1. pyrochlore calcium pyrotantalate: WC unit-cell volume (Z = 8) 1134 Å³, volume per atom 12.88 Å³
2. YMn2PaO8 (space group C2): r²SCAN+U cell volume (Z = 2) 272.4 Å³
3. InMg2N4P (space group Pc, #7): DFT-r2SCAN volume of the conventional unit cell (Z = 2) 192.0 Å³
4. anatase TiO2 (space group I41/amd): PET-MAD-S 1.6 (machine-learned potential) conventional cell volume (12 atoms) 136.0 Å³, volume per atom 11.34 Å³
5. Au2F3Ta (space group C2/c, #15): DFT-r2SCAN conventional cell volume (120 atoms) 1939 Å³
6. Ba2NbO6Sc (space group P4/mmm, #123): DFT-r2SCAN unit-cell volume (Z = 1) 140.4 Å³
7. W2Co2Ni3 (space group Cmmm): SevenNet-0 (machine-learned potential) unit cell volume (14 atoms) 172.6 Å³
8. AuNiY2 (space group Amm2, #38): DFT-r2SCAN conventional cell volume (8 atoms) 176.6 Å³
9. Cu4Ga2Pd (space group R-3m, #166): DFT-PBEsol volume of the unit cell (hexagonal axes, Z = 3) 266.5 Å³, volume per atom 12.69 Å³
10. Ag3Sc5 (space group P4/mmm, #123): DFT-r2SCAN unit cell volume 169.6 Å³, number of formula units Z 1
11. Au2O3 (auric oxide) (space group Fdd2, #43): DFT-r2SCAN unit cell volume (40 atoms) 530.0 Å³
12. BiCa6N2Pb (space group Fm-3m, #225): DFT-r2SCAN unit cell volume (Z = 4) 936.4 Å³
13. Ga3Hf3Ru (space group Cmcm, #63): DFT-r2SCAN volume of the conventional unit cell (28 atoms) 491.4 Å³
14. MoNi (space group P2/m, #10): SevenNet-l3i5 (machine-learned potential) unit cell volume (Z = 4) 106.4 Å³
15. Bi2Se2SnTe2 (space group I-4m2, #119): DFT-r2SCAN cell volume (14 atoms) 445.5 Å³, volume per atom 31.82 Å³
16. IrNaS2 (space group P-3m1, #164): DFT-r2SCAN cell volume (Z = 1) 71.79 Å³
17. BLuPt2 (space group P6_222, #180): r²SCAN+rVV10 unit cell volume 187.2 Å³, number of formula units Z 3, volume per atom 15.60 Å³
18. CuF6GeRb (space group P312, #149): DFT-HSE06 volume of the unit cell (Z = 1) 157.3 Å³, volume per atom 17.47 Å³
19. Rb3Cu4Br12 (space group Im-3m): r²SCAN+rVV10 volume of the conventional unit cell 1037 Å³, number of formula units Z 2
20. C26H18N4Ni (space group Cmc2_1, #36): rVV10 conventional cell volume (Z = 4) 1803 Å³
21. MgZn2Sn2Se5 (space group R3m): DFT-r2SCAN volume of the unit cell (hexagonal axes, Z = 3) 672.7 Å³, volume per atom 22.42 Å³
22. O6Si2Sn (space group C222, #21): SevenNet-l3i5 (machine-learned potential) volume of the conventional unit cell 297.9 Å³, number of formula units Z 2, volume per atom 16.55 Å³
23. C12H8AgN5O3 (space group C2, #5): r²SCAN+D3(BJ) volume of the conventional unit cell 618.0 Å³, number of atoms in the cell 58
24. AlCu4La (space group Cmmm, #65): DFT-r2SCAN volume of the unit cell 194.5 Å³, number of formula units Z 2, volume per atom 16.21 Å³